Simulation summary

With optB88-vdW, we obtain for orthorhombic Au3Nb (Pmmn) a volume of the unit cell (Z = 2) of 142.4 Å³.
With MACE-MPA-0 (machine-learned potential), we obtain for monoclinic ThLi2Rb2O4 (C2/m) a volume of the unit cell (18 atoms) of 316.1 Å³ and a volume per atom of 17.56 Å³.
With r²SCAN, we obtain for monoclinic BeMnSi (P21/m) a cell volume (6 atoms) of 64.08 Å³ and a volume per atom of 10.68 Å³.
Calculations on Sr2Pt2Zn3 (C2/m) with r²SCAN yield a conventional cell volume of 303.2 Å³ and a number of formula units Z of 2.
Calculations on tetragonal ordered Sr0.25Ca0.75Mg (P4/mmm) with HISS yield a unit cell volume of 268.1 Å³ and a number of atoms in the cell of 8.
With r²SCAN, we obtain for Ti2Pt2GeSi (R3m) a unit cell volume (hexagonal axes, 18 atoms) of 309.2 Å³ and a volume per atom of 17.18 Å³.
With MACE-MPA-0 (machine-learned potential), we obtain for orthorhombic W3TeO12 (Pmmm) a unit cell volume of 228.8 Å³ and a number of formula units Z of 1.
Calculations on cubic AlY3N (Pm-3m) with GGA-PBEsol yield a volume of the unit cell (5 atoms) of 105.5 Å³ and a volume per atom of 21.10 Å³.
With r2SCAN+rVV10, we obtain for spinel Sc2MgSe4 a unit-cell volume (56 atoms) of 1380 Å³.
Calculations on monoclinic ordered Sc0.25In0.25Al0.25Ga0.25N (Pm) with GGA-PBE yield a cell volume (8 atoms) of 104.6 Å³.
Calculations on L1₁-ordered CuPt with PET-OMAD-S (machine-learned potential) yield a volume of the unit cell (hexagonal axes, 6 atoms) of 80.27 Å³.
Calculations on tetragonal Co4MgO5 (I-4m2) with rigid-ion Morse (force field) yield a unit cell volume (20 atoms) of 240.7 Å³ and a volume per atom of 12.03 Å³.
With GGA-PBEsol, we obtain for tetragonal HfO2 a unit cell volume (6 atoms) of 65.42 Å³ and a volume per atom of 10.90 Å³.
With r2SCANh, we obtain for CuTi2O2(PO4)2 (P21/c) a volume of the unit cell (30 atoms) of 349.5 Å³ and a volume per atom of 11.65 Å³.
Calculations on cubic PtCo (Pm-3m) with GGA-PBE yield a unit cell volume of 27.29 Å³ and a number of formula units Z of 1.
With r²SCAN, we obtain for monoclinic RuCsSe2 (C2/m) a unit-cell volume (Z = 4) of 515.2 Å³.
With r²SCAN, we obtain for cubic PdNiLiSi (F-43m) a unit-cell volume (Z = 4) of 186.6 Å³ and a volume per atom of 11.66 Å³.
Calculations on hexagonal SiC (P63/mmc) with GGA-PBEsol yield a unit cell volume (4 atoms) of 33.38 Å³.
With r2SCAN+D3, we obtain for Heusler GaMnRu2 (Fm-3m) a unit cell volume (Z = 4) of 209.0 Å³.
With r²SCAN, we obtain for tetragonal BiTi2 (I4/mmm) a volume of the conventional unit cell of 245.4 Å³ and a number of atoms in the cell of 12.
Calculations on rhombohedral CdPbAg2Cl6 (R3) with r²SCAN yield a cell volume V (hexagonal axes) of 779.9 Å³, a number of atoms in the cell of 30 and a volume per atom of 26.00 Å³.
Calculations on monoclinic ThAgLiK2O4 (Cm) with r2SCAN+D4 yield a volume of the conventional unit cell (Z = 2) of 296.7 Å³.
With r²SCAN, we obtain for MnGaGe (P4/nmm) a unit cell volume of 97.38 Å³ and a number of formula units Z of 2.
With r2SCAN+rVV10, we obtain for orthorhombic MnSmCsSe3 (Cmcm) a unit-cell volume (Z = 4) of 744.7 Å³.
With HSE, we obtain for monoclinic CrMgO4 (C2/m) a unit cell volume (Z = 8) of 594.7 Å³.
Calculations on monoclinic AlNa3F6 (P21/c) with MACE-MPA-0 (a learned potential that was trained on PBE), at its own relaxed structure and not DFT's yield a unit cell volume of 245.6 Å³ and a number of atoms in the cell of 20.
With Stillinger-Weber (force field), we obtain for wurtzite CdS (P63mc) a conventional cell volume of 99.33 Å³ and a number of formula units Z of 2.
Calculations on monoclinic ordered Mg0.25Zn0.75O (Cm) with GGA-PBE yield a unit cell volume of 197.5 Å³, a number of atoms in the cell of 16 and a volume per atom of 12.34 Å³.
With HSE, we obtain for orthorhombic Cd3PbSe2TeS (Fmm2) a unit cell volume (64 atoms) of 2046 Å³.
With r2SCAN+U, we obtain for tetragonal TaCrSr2O6 (I4/m) a cell volume V (20 atoms) of 245.4 Å³.
With r²SCAN, we obtain for tetragonal ordered Na0.5Li0.5AlSe2 (I-4) a cell volume of 399.3 Å³ and a number of atoms in the cell of 16.
Calculations on anticotunnite Mg2Si with r²SCAN yield a conventional cell volume of 234.6 Å³ and a number of formula units Z of 4.